First-principles data

| Crystal | Symmetry | Functional | Result |
|---|---|---|---|
| Cs2EuO2 | Pbcn | DFT-r2SCAN | unit cell volume (20 atoms) 531.4 Å³ |
| Mg$_{6}$GeZnSe$_{8}$ | C2/m | MACE-MPA-0 (machine-learned potential) | volume of the unit cell 673.1 Å³; number of atoms in the cell 32 |
| Cu$_{2}$AuSiS$_{4}$ | I$\bar{4}$2m | PET-MAD-S 1.6 (machine-learned potential) | cell volume V (16 atoms) 295.9 Å³ |
| pre-perovskite TiPbO$_{3}$ | I4/m | PET-MAD-S 1.6 (machine-learned potential) | unit cell volume 586.7 Å³; number of formula units Z 8 |
| TmNi2B2C | I4/mmm, No. 139 | r2SCAN0 | volume of the unit cell 123.4 Å³; number of atoms in the cell 12; volume per atom 10.28 Å³ |
| Be$_{5}$Cu$_{9}$AgSi$_{5}$Te$_{20}$ | I$\bar{4}$ | r2SCAN+rVV10 | volume of the unit cell 2002 Å³; number of atoms in the cell 80; volume per atom 25.02 Å³ |
| In$_{6}$AgZnAu$_{4}$Y$_{4}$Ca$_{2}$ | Imm2 | r2SCAN+SOC | cell volume V (36 atoms) 819.9 Å³; volume per atom 22.78 Å³ |
| Ni$_{5}$Mo | P$\bar{6}$2m | DFT-r2SCAN | unit cell volume (6 atoms) 67.05 Å³; volume per atom 11.17 Å³ |
| BaZnSe2 | P42/m | optB88-vdW | volume of the conventional unit cell 282.4 Å³; number of formula units Z 2 |
| Ru$_{2}$MgO$_{6}$ | P$\bar{3}$1m | DFT-r2SCAN | volume of the conventional unit cell (Z = 1) 98.37 Å³ |
| CuTa$_{5}$ | C2/m | DFT-r2SCAN | cell volume V 205.2 Å³; number of atoms in the cell 12 |
| Ga$_{3}$Sc$_{5}$ | Cmmm | DFT-r2SCAN | unit cell volume 326.1 Å³; number of atoms in the cell 16 |
| HfBa$_{2}$O$_{4}$ | I4/mmm | DFT-r2SCAN | cell volume V (Z = 2) 234.1 Å³ |
| Na2MnPd2O6 | C2/m | r2SCAN+U | volume of the conventional unit cell 265.1 Å³; number of atoms in the cell 22 |
| PtCo$_{2}$Ti$_{3}$GeSi$_{2}$ | Amm2 | DFT-PBEsol | unit cell volume 243.2 Å³; number of atoms in the cell 18 |
| PbSi$_{8}$C | R3m | GFN1-xTB (tight binding) | conventional cell volume (hexagonal axes) 637.6 Å³; number of formula units Z 3; volume per atom 21.25 Å³ |
| Sn$_{2}$CdPbTeSe$_{3}$ | Pmmm | PET-OMat-S (machine-learned potential) | volume of the unit cell (8 atoms) 228.4 Å³ |
| BiSF | P4/nmm | r2SCAN+rVV10 | unit-cell volume 106.3 Å³; number of formula units Z 2 |
| BiMgTe | R-3m | DFT-r2SCAN | unit-cell volume (hexagonal axes) 644.4 Å³; number of formula units Z 6 |
| MoLaO$_{4}$ | C2/c | DFT-PBEsol | unit cell volume (Z = 4) 320.3 Å³ |
| Cs3Ga2BTe2S4 | C2/c | r2SCAN+rVV10 | volume of the unit cell 1561 Å³; number of atoms in the cell 48; volume per atom 32.53 Å³ |
| Os3Ge | P63/mmc | DFT-PBEsol | unit cell volume 112.9 Å³; number of atoms in the cell 8; volume per atom 14.12 Å³ |
| C3H14AgClN6OS3 | P-1 | r2SCAN+rVV10 | conventional cell volume 627.6 Å³; number of atoms in the cell 58 |
| ordered W$_{0.5}$Mo$_{0.5}$VO$_{4}$ | Cmmm | DFT (LDA) | unit cell volume (24 atoms) 240.9 Å³ |